Computed values

formula & space group & theory & formation energy by the RPA [eV per atom] \\
\hline
rhombohedral Ca2LaPt2 & R-3, rhombohedral & the RPA on formation and cohesion (on r2SCAN's orbitals) & -0.84 \\